{"compound": "PuNa5O4", "space_group": "#12", "method": "r²SCAN", "average electron effective mass [m₀]": 0.65}
{"compound": "AlNi9La2", "space_group": "#65", "method": "r²SCAN", "maximum local moment m_max [Bohr magnetons]": 0.41, "magnetization [T]": 0.11, "modulus of the electron spin polarization P(EF) [%]": 41, "FM stabilisation energy against the most favourable competing order [meV per magnetic atom]": 12}
{"compound": "Ru2RhPt6", "space_group": "C2/m", "method": "r²SCAN", "occupation n_4d per Ru atom": 7.1, "normalized first moment of the occupied Ru 4d projected density of states about EF [eV]": -3.12, "occupation n_4d per Rh atom": 8.2, "normalized first moment of the occupied Rh 4d projected density of states about EF [eV]": -2.83, "occupation n_5d per Pt atom": 8.9, "normalized first moment of the occupied Pt 5d projected density of states about EF [eV]": -3.80}
{"compound": "MgLa2Zn3Al4", "space_group": "P-4m2", "method": "HSE", "second-order elastic constant C33 [GPa]": 111.1, "second-order elastic constant C44 [GPa]": 59.80, "ν (Hill average)": 0.205, "longitudinal wave speed cL in a polycrystal [km/s]": 5.289, "polycrystalline transverse sound velocity [km/s]": 3.221, "Debye temperature ΘD from the average sound velocity [K]": 383.8}
{"compound": "Pd2W3", "space_group": "#139", "method": "r²SCAN", "theoretical density [g cm⁻³]": 16.60, "avg. NN distance rNN [angstrom]": 2.697, "cell length a [angstrom]": 2.697, "average nearest-neighbor distance at the 12-coordinate W site [angstrom]": 2.803}
{"compound": "ReMoCs3O8", "space_group": "#160", "method": "r²SCAN", "m* of holes parallel to the (001) plane [m₀]": 40}
{"compound": "antiperovskite Na3OCl", "system": "conduction-band electrons", "method": "HSE06 + SOC", "Seebeck coefficient (1e+18 cm⁻³ doping, 900 K) [uV/K]": -514, "Seebeck coefficient (1e+19 cm⁻³ doping, 900 K) [uV/K]": -318, "Seebeck coefficient (1e+20 cm⁻³ doping, 900 K) [uV/K]": -140}
{"compound": "Tl2LiNa2Br5", "space_group": "#12", "method": "BEEF-vdW", "mean atomic volume [Å3/atom]": 31.9}
{"compound": "ThLiRbCl6", "space_group": "#163", "method": "r2SCAN+rVV10", "zz component of the Cl electric-field-gradient tensor in its principal axis system [×10²¹ V/m²]": -2.22, "ηQ(Cl)": 0.98, "Cl quadrupolar coupling constant CQ (absolute value) [MHz]": 4.38, "highest-frequency Cl NQR line [MHz]": 2.51}
{"compound": "wurtzite CdSe", "space_group": "P63mc", "method": "r2SCAN+rVV10", "specific heat capacity at 300 K [J/g·K]": 0.252}
{"compound": "Pt2PdRh6", "space_group": "#136", "method": "r²SCAN", "resistivity–mean free path product along the worst axis [×10⁻¹⁶ Ω m²]": 5.39, "spin polarization P of the electric current [%]": -1}
{"compound": "ordered HfSi0.75Ge0.25", "space_group": "#25", "method": "MS-B86bl", "E_form [eV atom⁻¹]": -0.40}